{"compound": "Zn5Ir3", "space_group": "I4/mmm", "method": "DFT-r2SCAN", "remark": "metallic, and in good metals electrons carry most of the heat", "bulk over shear modulus": 2.90, "longitudinal sound speed [km/s]": 4.53, "transverse sound speed [km/s]": 2.20, "mean sound speed [km/s]": 2.48, "Debye temperature [K]": 309, "minimum lattice thermal conductivity [W/(m K)]": 0.87}
{"compound": "W2GaLiO8", "space_group": "P2/c", "method": "DFT-r2SCAN", "quadrupole coupling size (Ga) [MHz]": 9.19, "highest NQR line (Ga) [MHz]": 5.06, "field gradient Vzz (W) [×10²¹ V/m²]": 19.9, "field gradient's asymmetry (W)": 0.72}
{"compound": "CoScC", "space_group": "C2/m", "method": "DFT-r2SCAN", "quadrupole coupling size (Co) [MHz]": 38.5, "highest NQR line (Co) [MHz]": 7.72, "field gradient Vzz (C) [×10²¹ V/m²]": 1.35, "field gradient's asymmetry (C)": 0.54}
{"compound": "TeCl3", "space_group": "Cm", "method": "r2SCAN+D3(BJ)", "lowest optical phonon at the zone centre (negative if imaginary) [cm⁻¹]": 42.95}
{"compound": "KLiYF5", "space_group": "P21/c", "system": "electrons", "method": "r2SCAN with spin–orbit coupling", "Seebeck coefficient at 900 K (doping 1e+18 per cm³) [μV/K]": -582, "Seebeck coefficient at 900 K (doping 1e+19 per cm³) [μV/K]": -384, "Seebeck coefficient at 900 K (doping 1e+20 per cm³) [μV/K]": -194, "Seebeck coefficient at 900 K (doping 1e+21 per cm³) [μV/K]": -39}
{"compound": "HgCr2S4", "space_group": "Fd-3m", "method": "optB88-vdW", "formation energy [eV per atom]": -0.65}
{"compound": "IrAgTe2", "space_group": "R-3m", "method": "r2SCAN+rVV10 shifted to the HSE06 gap", "refractive index at 589 nm (across c)": 4.10, "refractive index at 589 nm (along c)": 3.76}
{"compound": "AgBaBr6", "space_group": "R-3m", "method": "DFT-PBEsol", "lowest optical phonon at the zone centre (negative if imaginary) [cm⁻¹]": 12.71}
{"compound": "In3Hg2Ag3Te8", "space_group": "P-4", "method": "DFT-PBEsol", "theoretical band gap [eV]": 0.00}
{"compound": "beta-Ca2SiO4", "space_group": "P21/c", "system": "Al on Si's site, in the growth that favours it most", "method": "r2SCAN with HSE06 band edges", "formation energy with Fermi level in mid gap [eV]": -0.42}
{"compound": "Al2Bi2SrO7", "space_group": "R32", "method": "DFT-r2SCAN", "electron mass (in the ab plane) [m_e]": 0.60}
{"compound": "Mn3CrP6O24", "space_group": "R3", "method": "DFT-r2SCAN", "volume [Å³ per atom]": 11.9}